Calculations on SnGeS2 (Pmc2_1) with rev-vdW-DF2 yield a unit-cell volume of 181.2 Å³, a number of formula units Z of 2 and a volume per atom of 22.65 Å³. Calculations on Sr2MgAu (R3m) with LDA yield a volume of the conventional unit cell (hexagonal axes, Z = 3) of 412.2 Å³ and a volume per atom of 34.35 Å³. With r2SCAN, we obtain for Sn4SSe2Te (Pmmm) a volume of the conventional unit cell of 221.6 Å³ and a number of formula units Z of 1. With PBEsol, we obtain for MnAlSi (P4/nmm) a unit cell volume of 81.89 Å³ and a number of formula units Z of 2. With PBEsol, we obtain for Ti4NbCo (P4/mmm) a unit cell volume of 92.35 Å³ and a number of formula units Z of 1. Calculations on ZrGa2Ge (P4/mmm) with PET-MAD-S 1.6 (machine-learned potential) (remark: doubtful: it relaxed to a cell whose proportions differ from the given one's by over 8%) yield a unit cell volume of 70.03 Å³ and a number of atoms in the cell of 4. With MACE-MPA-0 (machine-learned potential), we obtain for Ca2AgIn (Fm-3m) a unit cell volume (Z = 4) of 446.2 Å³. Calculations on WMo2CrC4 (Amm2) with MACE-MPA-0 (machine-learned potential) yield a unit cell volume (16 atoms) of 158.4 Å³ and a volume per atom of 9.898 Å³. With r2SCAN, we obtain for ThFe2Ge2 (I4/mmm) a unit cell volume (Z = 2) of 176.3 Å³. Calculations on SrCa3Cu (P2_1/m) with r2SCAN yield a unit cell volume of 387.8 Å³ and a number of formula units Z of 2. With PET-OMat-S (machine-learned potential), we obtain for Pb4Se3S (Pm-3m) a unit cell volume of 234.4 Å³ and a number of atoms in the cell of 8. Calculations on Mg2LaPtGa (I4mm) with PBEsol yield a unit-cell volume of 216.0 Å³ and a number of formula units Z of 2. With SevenNet-0 (machine-learned potential), we obtain for Sc4P2Se3 (C2/m) a unit cell volume (18 atoms) of 412.4 Å³ and a volume per atom of 22.91 Å³. Calculations on MgSn(BO3)2 (R-3) with r2SCAN+rVV10 yield a cell volume (hexagonal axes) of 285.0 Å³ and a number of atoms in the cell of 30. Calculations on AgIn3As2Se2 (P-4m2) with r2SCAN yield a volume of the unit cell (8 atoms) of 226.6 Å³ and a volume per atom of 28.32 Å³. With PET-MAD-S 1.6 (machine-learned potential), we obtain for Zr4WSi5 (R-3m) a volume of the unit cell (hexagonal axes) of 556.9 Å³, a number of formula units Z of 3 and a volume per atom of 18.56 Å³. Calculations on PbGe2Te3 (P-3m1) with PBE yield a cell volume of 177.8 Å³ and a number of formula units Z of 1. With LDA, we obtain for TaWC2 (R-3m) a cell volume (hexagonal axes) of 125.7 Å³ and a number of atoms in the cell of 12. Calculations on wurtzite GaP (P63mc) with HSE06 yield a volume of the unit cell (Z = 2) of 81.30 Å³. Calculations on Al3CO2 (P1) with r2SCAN+rVV10 yield a unit cell volume (72 atoms) of 749.5 Å³. With r2SCAN+rVV10, we obtain for Sr2(CN2)F2 (P-3m1) a volume of the conventional unit cell (Z = 1) of 116.1 Å³. With r2SCAN, we obtain for Li2Hg2O3 (Cmcm) a cell volume V (Z = 4) of 418.0 Å³ and a volume per atom of 14.93 Å³. Calculations on VWSi (P-62m) with PET-OMat-S (machine-learned potential) yield a unit-cell volume of 128.1 Å³ and a number of atoms in the cell of 9. Calculations on Al8Te3Se3S2 (Pm) with PBE+D3 yield a conventional cell volume of 435.2 Å³ and a number of atoms in the cell of 16.